Calculated properties

## Ba3VO5 (I4/mcm, tetragonal)
DFT-r2SCAN results
remark: the magnetic order is undecided
net moment: 0.00 μB/formula unit

## SrCr3(BO3)4 (R32, rhombohedral)
r2SCAN+U results
magnetic moment: 8.0 μB/formula unit

## Cu2Zn3O5 (R3m, rhombohedral)
PBEsol+D3(BJ) results
magnetic moment: 0.00 μB per formula unit

## Yb2VO4 (Pbca, orthorhombic)
r2SCAN+U results
total spin moment per formula unit: 1.00 μB

## SmPt2B2C (I4mm, tetragonal)
DFT-r2SCAN results
remark: 4f moments left out
total spin moment: 0.00 μB/formula unit

## H4NiO2Cl2 (C2/m, monoclinic)
DFT-PBE results
remark: other calculations of this phase find no net moment
net magnetisation: 2.00 μB per formula unit

## CdP2 (Pna21)
DFT-r2SCAN results
magnetic moment per formula unit: 0.00 μB

## LiLa3CdO6 (R-3c, rhombohedral)
r2SCAN0 results
total magnetic moment: 0.00 μB/formula unit

## Nb3S2 (I4/mmm, tetragonal)
optB86b-vdW results
total magnetic moment: 0.00 μB per formula unit

## NiPd3Co4 (C222, orthorhombic)
optPBE-vdW results
remark: another spin order may be lower
total magnetic moment per formula unit: 8.87 Bohr magnetons

## ZrWCoSi2 (F222, orthorhombic)
DFT-HSE06 results
remark: another spin order may be lower
net magnetic moment: 2.78 μB/formula unit

## MgZnGaSbN4 (Pc, monoclinic)
r2SCAN+rVV10 results
magnetic moment: 0.00 μB per formula unit